Simulation summary

When RaPbS₂O₈ (No. 26) is calculated with r2SCAN shifted to the HSE06 gap+SOC, the n(0) is 1.79, the ε∞ is 3.21, the RI at 589 nm is 1.82, the Δn (long-wavelength limit) is 0.011, the birefringence (λ = 589 nm) is 0.011 and the Abbe's number is 46.
When beta-LiAl (Fd-3m) (+2.25% biaxial strain in the (110) plane) is calculated with DFT-HSE06 (remark: doubtful: the k-mesh, or the interpolation on it, may be too coarse), the electronic density of states near the Fermi level (within about 0.2 eV) is 0.129 states/eV per atom.
We ran dielectric-dependent PBE0 on a-Al₀.₉Si₀.₁O₁.₅₅/GaN (remark: a learned potential made the glass) and found that its calculated gate dielectric bandgap is 7.50 eV.
When AcTeBr (No. 62) is calculated with r2SCAN+rVV10, the me* along b is 0.38 m_e, the electron effective mass along the a axis is 0.44 m_e and the me* along c is 0.58 m_e.
When AgCuIn2Te2Se2 (C2) is calculated with r2SCAN+SOC (remark: The undoped crystal's own electrons and holes change the coefficient by 10 μV/K or more up to 10¹⁸ per cm³ at 300 K, up to 10¹⁹ at 600 K and up to 10²⁰ at 900 K, and the second set's often at heavier doping and lower temperature too. Those values, of which some even have their sign reversed, hang on the gap, and on giving electrons and holes the same relaxation time. r2SCAN usually makes a gap too narrow. HSE06 gives these bands a gap of 0.65 eV), the intrinsic conductivity per unit relaxation time (σ/τ) along the best-conducting principal axis at room temperature is 0.063 ×10¹⁸ per Ω m s, the intrinsic conductivity per unit relaxation time (σ/τ) along the best-conducting principal axis at T = 600 K is 0.57 ×10¹⁸ per Ω m s, the intrinsic conductivity per unit relaxation time (σ/τ) along the best-conducting principal axis at T = 900 K is 1.5 ×10¹⁸ per Ω m s, the undoped electrical conductivity over relaxation time along the second principal axis at room temperature is 0.054 ×10¹⁸ per Ω m s, the undoped electrical conductivity over relaxation time along the second principal axis at 600 K is 0.51 ×10¹⁸ per Ω m s and the undoped electrical conductivity over relaxation time along the second principal axis at 900 K is 1.4 ×10¹⁸ per Ω m s.
When the interface of Si with GaAs is measured, the valence band offset is 0.05 eV (in size, (110) face, amorphous Si on GaAs(110), photoemission). When the Fd3̄m Si(110)/F4̄3m GaAs(110) heterojunction is calculated with r2SCAN+rVV10 with dielectric-dependent hybrid r2SCAN band edges, the valence band lineup (Si measured from GaAs) is -0.21 eV.
When an interstitial H atom in InF₃ (No. 167) (under the most favorable growth conditions for the defect) is calculated with r2SCAN with HSE06 band edges, the formation energy with the Fermi level at midgap is -0.55 eV.
We ran DFT-HSE06 on GdLa₂B₁₀O₁₉ (No. 5) and found that its calculated Eg^dir is 3.74 eV.
We ran DFT-r2SCAN on Hf2CoIr (Fm-3m) and found that its bulk modulus B0 is 185 GPa.
When YMgCrS4 (Imma) (at 600 K) is calculated with DFT-r2SCAN, the cubic anharmonic force as a percentage of the harmonic force at classical thermal displacements is 26, the percent of heat-carrying phonon scattering due to four-phonon processes is 14 and the 100 × κC/(κP + κC) is 8.
We ran DFT-r2SCAN on Rh₃MgSr₃ (No. 63) and found that its real relative permittivity (n² − k²) at 633 nm is 0.92 and its ε2 at 633 nm is 16.
We ran DFT-r2SCAN on Ca5Cu2Sn5 (Immm) and found that its plasma frequency is 3.46 eV, its vF,rms is 5.34 ×10⁵ m/s, its interconnect figure of merit ρλ is 23.7 ×10⁻¹⁶ Ω m², its minimum plasma frequency is 3.38 eV, its ωp,max is 3.55 eV and its resistivity scaling figure of merit ρλ for the best axis is 22.9 ×10⁻¹⁶ Ω m².
We ran r2SCAN with hybrid band edges on amorphous Hf0.9Tm0.1O1.95 on 4H-SiC (remark: a learned potential made the glass; 4f levels left out) and found that its valence band discontinuity (barrier for holes) is 2.271 eV.
We ran DFT-r2SCAN on Y₇LuO₁₂ (No. 24) (at a temperature of 600 K) and found that its median free path of the heat carriers is 59 nm, its v_median of heat-carrying phonons is 3.3 km/s and its median phonon scattering time for heat-carrying modes is 15 ps.
We ran DFT-r2SCAN on an IrZr₂(110) slab (No. 140) and found that its surface energy per unit area is 1.89 J m-2.
When In₃SbTe₆ (No. 11) is calculated with r2SCAN+rVV10, the single-crystal elastic constant C46 is 5.9 GPa.
We ran DFT-r2SCAN on SnS3 (P4/nmm) (remark: doubtful) and found that its electronic density of states near the Fermi level (within about 0.2 eV) is 0.271 states/eV per atom.
When ScCuLa₂S₅ (No. 36) is calculated with DFT-HSE06, the calculated VBM–CBM gap is 0.90 eV.
We ran r2SCAN+rVV10 on YC (No. 166) and found that its electronic density of states near the Fermi level (within about 0.2 eV) is 0.394 states/eV per atom and its ⟨vF⟩ is 3.393 10⁵ m/s.
We ran HSEsol on a neutral Ca vacancy in Ca₂BaP₂ (No. 164) (45-site supercell) and found that its calculated largest energy gap near the Fermi level is 1.442 eV, its total spin moment per cell is 2 Bohr magnetons and its largest local spin magnetic moment μ_spin is 0.224 Bohr magnetons.
We ran r2SCAN shifted to the HSE06 gap on Sr₂SnO₈H₈ (No. 14) and found that its photon energy at which the direct absorption coefficient reaches 1 μm⁻¹ is 5.87 eV, its calculated energy difference ΔE (absorption onset minus band gap) is 0.09 eV, its photon energy at which the direct absorption coefficient reaches 10 μm⁻¹ is 6.86 eV, its direct absorption coefficient at 589 nm is 0.00 per μm and its limiting efficiency of a 0.5-micrometre-thick solar cell based on the direct absorption spectrum is 0.0 %.
We ran DFT-r2SCAN on RhRuY₂ (No. 225) and found that its formation energy is -0.60 eV/atom.
When Mg3In3Sn (P63/m) is calculated with DFT-r2SCAN, the plasma frequency is 5.98 eV, the vF,rms is 8.92 ×10⁵ m/s, the interconnect figure of merit ρλ is 13.0 ×10⁻¹⁶ Ω m², the minimum plasma frequency is 5.82 eV, the ωp,max is 6.06 eV and the resistivity scaling figure of merit ρλ for the best axis is 12.8 ×10⁻¹⁶ Ω m².
We ran r2SCAN+rVV10 on CoY₂C (No. 71) and found that its EFG tensor eigenvalue Vzz for Y is 5.82 ×10²¹ V/m², its yttrium electric field gradient (EFG) asymmetry parameter is 0.55, its EFG tensor eigenvalue Vzz for Co is -14.6 ×10²¹ V/m², its cobalt electric field gradient (EFG) asymmetry parameter is 0.28, its modulus of the cobalt nuclear quadrupole coupling e²Qq/h is 149 MHz and its highest pure quadrupole resonance frequency of cobalt is 31.6 MHz.
When the Ca(111)/MoSi₂(001) interface is calculated with r2SCAN+rVV10 (remark: this method failed its lab check), the interface separation energy is 2.72 J m-2, the work of adhesion (limited to the metal's work of cohesion) is 1.12 J m-2 and the Young's contact angle is 0 degrees.
When TlInO3 (R-3) is calculated with DFT-r2SCAN, the EFG tensor eigenvalue Vzz for O is -5.18 ×10²¹ V/m², the oxygen electric field gradient (EFG) asymmetry parameter is 0.79, the modulus of the oxygen nuclear quadrupole coupling e²Qq/h is 3.21 MHz and the highest pure quadrupole resonance frequency of oxygen is 0.878 MHz.
We ran DFT-PBEsol on Nb₂SrBa₂O₈ (No. 166) (in the Ba₂SrV₂O₈ lattice) and found that its lowest optical phonon frequency at Γ (imaginary shown as negative) is -102.4 cm^-1, its mean high-frequency relative permittivity is 4.087, its polarization-averaged long-wavelength refractive index is 2.022 and its birefringence n∥ − n⊥ relative to the optic axis is 0.046.
We ran r2SCAN+rVV10 on Pnma GdAlO₃(100)/Fm3̄m BaTe(100) and found that its work of separation per unit area is 1.07 J m-2, its shortest distance across the interface is 2.66 Å and its dipole-induced potential shift at the interface is 0.0848 eV.
When Li₂CrVP₄O₁₄ (No. 1) is calculated with DFT-HSE06, the calculated Eg^dir is 3.44 eV.
When AuNiZr₂ (No. 99) is calculated with DFT-PBEsol (remark: without LO-TO splitting), the highest optical phonon frequency at Γ is 224 cm^-1.
We ran DFT-r2SCAN on ZrMnLa₂S₆ (No. 14) and found that its root-mean-square displacement of La along one axis at 298 K is 0.101 Å, its root-mean-square displacement of Mn along one axis at 298 K is 0.108 Å, its root-mean-square displacement of Zr along one axis at 298 K is 0.089 Å and its root-mean-square displacement of S along one axis at 298 K is 0.098 Å.
We ran r2SCAN+rVV10 on TiNd₃Sb₅ (No. 193) and found that its λ at the reflectance dip is 520 nm and its reflectance R(λ_dip) is 47 %.